compound & space group & system & theory & remark & result \\
\hline
Ba3As2P4O16 & C2/c & potassium replacing barium, 8f site at (0.21, 0.07, 0.77) & r2SCAN with HSE06 band edges & further charges may be stable & number of unpaired electrons in the 0 charge state 1; number of unpaired electrons in the -1 charge state 0.00 \\
Zn2TaN3 & Cmc2_1 & tungsten replacing tantalum & r2SCAN with HSE06 band edges & - & number of unpaired electrons in the +1 charge state 0.00; number of unpaired electrons in the 0 charge state 1; number of unpaired electrons in the -1 charge state 0.00 \\
tetragonal yttrium fluorosulfide & - & interstitial sulfur & r2SCAN with HSE06 band edges & further charges may be stable & number of unpaired electrons in the +4 charge state 0.00; number of unpaired electrons in the +3 charge state 1; number of unpaired electrons in the +2 charge state 0.00; number of unpaired electrons in the +1 charge state 1; number of unpaired electrons in the 0 charge state 0.00 \\
NiAs-type BaO & P63/mmc & C on O's site & r2SCAN with HSE06 band edges & - & number of unpaired electrons in the +4 charge state 0.00; number of unpaired electrons in the +3 charge state 1; number of unpaired electrons in the 0 charge state 2; number of unpaired electrons in the -1 charge state 1 \\